Q: What does rev-vdW-DF2 give for Pb2TlS2F (space group I4/mmm)?
A: The unit cell volume (12 atoms) is 304.6 Å³.

Q: What does r2SCAN give for C14 Laves phase Re2Lu?
A: The conventional cell volume (Z = 4) is 215.2 Å³.